compound; space group; system; functional; remark; result
SrMnO3; Pm-3m; (110) surface, ending in half a plane of O over SrMnO, from the bulk band edges; HSE06; -; surface ionisation energy 7.28 eV
(11-1)-oriented Cu2HgSiTe3Se surface; Cm, #8; terminated by half a layer of Hg over Se, from the bulk band edges; r²SCAN+rVV10; -; surface ionisation energy 4.63 eV
(010)-oriented NdP3O9 surface; C2221, #20; terminated by 2 O over 2 P, from the bulk band edges; r2SCAN; 4f levels left out; surface ionisation energy 10.46 eV
MgZnPtO4; Imma; (110) surface, ending in half a plane of Zn over 2 O, from the bulk band edges; HSE06; -; surface ionisation energy 6.33 eV
(100)-oriented Hg2CdTeSe2 surface; Cmc21, #36; -; r²SCAN+rVV10; -; surface ionisation energy 5.55 eV
ordered Mg0.5Cd0.5I2; P2/m, #10; 2D form, 2L; r2SCAN; -; surface ionisation energy 6.64 eV
BiSeBr; -; S atom occupying a Se lattice site (S_Se) in a sheet, 1 of 12 replaced; PBEsol; doubtful; ionisation energy 6.19 eV
(10-10)-oriented Ca3SeS2 surface; P-3m1, #164; terminated by half a layer of CaSe over CaS, from the bulk band edges; r2SCAN; -; surface ionisation energy 5.01 eV